Calculations on TeOF2 [P1] with PET-OMat-S+D3(BJ) (machine-learned potential) yield a unit cell volume of 65.41 Å³, a number of formula units Z of 1 and a volume per atom of 16.35 Å³.
With r2SCAN meta-GGA, we obtain for YAg3F6 [R-3c] a unit cell volume (hexagonal axes) of 967.2 Å³, a number of atoms in the cell of 60 and a volume per atom of 16.12 Å³.
With PBE+D3(BJ), we obtain for beryllium cadmium oxide (Be5CdO6) [Cm, #8] a unit cell volume of 197.1 Å³ and a number of atoms in the cell of 24.
With r2SCAN+U, we obtain for NaCo2O4 [Pmma] a unit cell volume of 149.8 Å³, a number of atoms in the cell of 14 and a volume per atom of 10.70 Å³.
Calculations on ordered Si0.75Ge0.25O2 [C2, #5] with rigid-ion Morse (force field) yield a unit cell volume (24 atoms) of 347.7 Å³ and a volume per atom of 14.49 Å³.
Calculations on rubidium aluminum fluoride (Rb3AlF6) [C2/m, #12] with r2SCAN meta-GGA yield a unit cell volume (Z = 2) of 346.8 Å³ and a volume per atom of 17.34 Å³.
With MACE-MPA-0 (machine-learned potential), we obtain for Mn2NF [R-3m, #166] (remark: not the ground state) a unit cell volume (hexagonal axes, 12 atoms) of 177.9 Å³.
Calculations on HgBe3S3Se [R3m, #160] with MACE-MPA-0 (machine-learned potential) yield a unit cell volume (hexagonal axes, 24 atoms) of 430.8 Å³.
With vdW-DF3-opt2, we obtain for the Zr-Cr-Ag compound Zr2CrAg [P4/mmm, #123] a unit cell volume of 73.19 Å³ and a number of atoms in the cell of 4.
With r2SCAN+D4, we obtain for NbSeBr [R3m] a unit cell volume (hexagonal axes) of 864.0 Å³ and a number of atoms in the cell of 36.
With DFT (PBEsol), we obtain for the Zr-Pt-Ni compound Zr3Pt2Ni [P21/m, #11] a unit cell volume (12 atoms) of 214.7 Å³.
With r2SCAN+U, we obtain for K4ScCr2F12 [Fdd2] a unit cell volume of 2278 Å³ and a number of atoms in the cell of 152.